First-principles data

DFT-r2SCAN run on CaAu2Si2 [P4/nmm] finished: plasma energy = 5.35 eV, root-mean-square Fermi velocity = 8.14 ×10⁵ m/s, λ × ρ_0 = 14.6 ×10⁻¹⁶ Ω m², min. plasma freq. = 4.75 eV, maximum plasma energy ħω_p = 5.63 eV, best-axis ρλ = 13.2 ×10⁻¹⁶ Ω m²
DFT-r2SCAN run on SrRuRhGe2 [I-4m2] finished: plasma energy = 3.72 eV, root-mean-square Fermi velocity = 4.96 ×10⁵ m/s, λ × ρ_0 = 18.1 ×10⁻¹⁶ Ω m², min. plasma freq. = 3.19 eV, maximum plasma energy ħω_p = 4.60 eV, best-axis ρλ = 12.6 ×10⁻¹⁶ Ω m²
DFT-r2SCAN run on YZrPd4Al2 [P-6m2] finished: plasma energy = 4.46 eV, root-mean-square Fermi velocity = 4.79 ×10⁵ m/s, λ × ρ_0 = 12.6 ×10⁻¹⁶ Ω m², min. plasma freq. = 3.24 eV, maximum plasma energy ħω_p = 4.96 eV, best-axis ρλ = 10.8 ×10⁻¹⁶ Ω m²
DFT-r2SCAN run on SrMgPdSi2 [I-4m2] finished: plasma energy = 4.43 eV, root-mean-square Fermi velocity = 7.03 ×10⁵ m/s, λ × ρ_0 = 18.3 ×10⁻¹⁶ Ω m², min. plasma freq. = 4.35 eV, maximum plasma energy ħω_p = 4.47 eV, best-axis ρλ = 18.1 ×10⁻¹⁶ Ω m²
DFT-r2SCAN run on Hf4SiN2 [Cmcm] finished: plasma energy = 2.86 eV, root-mean-square Fermi velocity = 3.46 ×10⁵ m/s, λ × ρ_0 = 22.6 ×10⁻¹⁶ Ω m², min. plasma freq. = 2.06 eV, maximum plasma energy ħω_p = 3.57 eV, best-axis ρλ = 15.2 ×10⁻¹⁶ Ω m²
DFT-r2SCAN run on Mg14HfSn [Amm2] finished: plasma energy = 4.18 eV, root-mean-square Fermi velocity = 5.91 ×10⁵ m/s, λ × ρ_0 = 17.9 ×10⁻¹⁶ Ω m², min. plasma freq. = 3.71 eV, maximum plasma energy ħω_p = 4.44 eV, best-axis ρλ = 16.4 ×10⁻¹⁶ Ω m²
DFT-r2SCAN run on La3Rh8Sn [R3m] finished: plasma energy = 3.07 eV, root-mean-square Fermi velocity = 3.06 ×10⁵ m/s, λ × ρ_0 = 17.6 ×10⁻¹⁶ Ω m², min. plasma freq. = 2.69 eV, maximum plasma energy ħω_p = 3.24 eV, best-axis ρλ = 15.9 ×10⁻¹⁶ Ω m²
DFT-r2SCAN run on CrNb3S6 [P6322] finished: plasma energy = 1.01 eV, root-mean-square Fermi velocity = 2.33 ×10⁵ m/s, λ × ρ_0 = 126 ×10⁻¹⁶ Ω m², min. plasma freq. = 0.90 eV, maximum plasma energy ħω_p = 1.20 eV, best-axis ρλ = 92.3 ×10⁻¹⁶ Ω m²
DFT-r2SCAN run on Mg8RhIn2 [Immm] finished: plasma energy = 5.20 eV, root-mean-square Fermi velocity = 8.68 ×10⁵ m/s, λ × ρ_0 = 16.4 ×10⁻¹⁶ Ω m², min. plasma freq. = 5.13 eV, maximum plasma energy ħω_p = 5.30 eV, best-axis ρλ = 15.8 ×10⁻¹⁶ Ω m²
DFT-r2SCAN run on La3Co4 [Immm] finished: plasma energy = 1.00 eV, root-mean-square Fermi velocity = 1.77 ×10⁵ m/s, λ × ρ_0 = 93.3 ×10⁻¹⁶ Ω m², min. plasma freq. = 0.70 eV, maximum plasma energy ħω_p = 1.26 eV, best-axis ρλ = 61.9 ×10⁻¹⁶ Ω m²
r2SCAN+rVV10 run on IrS4 [P2_1/c] finished: plasma energy = 2.62 eV, root-mean-square Fermi velocity = 3.26 ×10⁵ m/s, λ × ρ_0 = 25.0 ×10⁻¹⁶ Ω m², min. plasma freq. = 1.36 eV, maximum plasma energy ħω_p = 3.51 eV, best-axis ρλ = 14.4 ×10⁻¹⁶ Ω m²
DFT-r2SCAN run on Ca2FeRhSn4 [Amm2] finished: plasma energy = 3.62 eV, root-mean-square Fermi velocity = 5.73 ×10⁵ m/s, λ × ρ_0 = 23.0 ×10⁻¹⁶ Ω m², min. plasma freq. = 3.21 eV, maximum plasma energy ħω_p = 3.90 eV, best-axis ρλ = 19.6 ×10⁻¹⁶ Ω m²
DFT-r2SCAN run on La2Au2Al [C2/m] finished: plasma energy = 2.78 eV, root-mean-square Fermi velocity = 3.01 ×10⁵ m/s, λ × ρ_0 = 20.9 ×10⁻¹⁶ Ω m², min. plasma freq. = 2.50 eV, maximum plasma energy ħω_p = 3.22 eV, best-axis ρλ = 16.0 ×10⁻¹⁶ Ω m²
DFT-r2SCAN run on Cu2RuGa [P4/mmm] finished: plasma energy = 4.53 eV, root-mean-square Fermi velocity = 5.28 ×10⁵ m/s, λ × ρ_0 = 14.3 ×10⁻¹⁶ Ω m², min. plasma freq. = 4.16 eV, maximum plasma energy ħω_p = 4.70 eV, best-axis ρλ = 13.7 ×10⁻¹⁶ Ω m²
DFT-r2SCAN run on Cu6GaO8 [Fm-3m] finished: plasma energy = 0.59 eV, root-mean-square Fermi velocity = 1.98 ×10⁵ m/s, λ × ρ_0 = 311 ×10⁻¹⁶ Ω m², transport spin polarisation = -99 %
DFT-r2SCAN run on HfZr9Al2 [P4/mmm] finished: plasma energy = 2.89 eV, root-mean-square Fermi velocity = 2.70 ×10⁵ m/s, λ × ρ_0 = 16.9 ×10⁻¹⁶ Ω m², min. plasma freq. = 2.38 eV, maximum plasma energy ħω_p = 3.11 eV, best-axis ρλ = 14.4 ×10⁻¹⁶ Ω m²
DFT-r2SCAN run on Ti5Bi2 [C2/m] finished: plasma energy = 1.65 eV, root-mean-square Fermi velocity = 1.53 ×10⁵ m/s, λ × ρ_0 = 30.3 ×10⁻¹⁶ Ω m², min. plasma freq. = 1.48 eV, maximum plasma energy ħω_p = 1.86 eV, best-axis ρλ = 23.8 ×10⁻¹⁶ Ω m²
DFT-r2SCAN run on Hf2ZrRh [P4/mmm] finished: plasma energy = 4.34 eV, root-mean-square Fermi velocity = 4.05 ×10⁵ m/s, λ × ρ_0 = 11.2 ×10⁻¹⁶ Ω m², min. plasma freq. = 4.11 eV, maximum plasma energy ħω_p = 4.46 eV, best-axis ρλ = 11.0 ×10⁻¹⁶ Ω m²
DFT-r2SCAN run on SrGa2Al [Pnma] finished: plasma energy = 3.10 eV, root-mean-square Fermi velocity = 5.45 ×10⁵ m/s, λ × ρ_0 = 30.4 ×10⁻¹⁶ Ω m², min. plasma freq. = 1.69 eV, maximum plasma energy ħω_p = 4.77 eV, best-axis ρλ = 14.0 ×10⁻¹⁶ Ω m²
DFT-r2SCAN run on Mg16AgAl12 [R3m] finished: plasma energy = 4.24 eV, root-mean-square Fermi velocity = 6.53 ×10⁵ m/s, λ × ρ_0 = 19.4 ×10⁻¹⁶ Ω m², min. plasma freq. = 4.05 eV, maximum plasma energy ħω_p = 4.33 eV, best-axis ρλ = 18.8 ×10⁻¹⁶ Ω m²
DFT-r2SCAN run on FePt9Zn2 [P4/mmm] finished: plasma energy = 4.17 eV, root-mean-square Fermi velocity = 3.51 ×10⁵ m/s, λ × ρ_0 = 11.3 ×10⁻¹⁶ Ω m², min. plasma freq. = 3.01 eV, maximum plasma energy ħω_p = 4.64 eV, best-axis ρλ = 9.20 ×10⁻¹⁶ Ω m²
DFT-r2SCAN run on Ca4ScMg5 [P4/mmm] finished: plasma energy = 4.52 eV, root-mean-square Fermi velocity = 5.53 ×10⁵ m/s, λ × ρ_0 = 14.2 ×10⁻¹⁶ Ω m², min. plasma freq. = 4.17 eV, maximum plasma energy ħω_p = 4.68 eV, best-axis ρλ = 13.5 ×10⁻¹⁶ Ω m²
DFT-r2SCAN run on Mg2TiRh3 [Cmmm] finished: plasma energy = 4.42 eV, root-mean-square Fermi velocity = 5.97 ×10⁵ m/s, λ × ρ_0 = 15.7 ×10⁻¹⁶ Ω m², min. plasma freq. = 4.35 eV, maximum plasma energy ħω_p = 4.51 eV, best-axis ρλ = 15.6 ×10⁻¹⁶ Ω m²
DFT-r2SCAN run on La3Ga5TaO14 [P321] finished: plasma energy = 1.24 eV, root-mean-square Fermi velocity = 2.34 ×10⁵ m/s, λ × ρ_0 = 101 ×10⁻¹⁶ Ω m², min. plasma freq. = 0.22 eV, maximum plasma energy ħω_p = 2.13 eV, best-axis ρλ = 35.3 ×10⁻¹⁶ Ω m²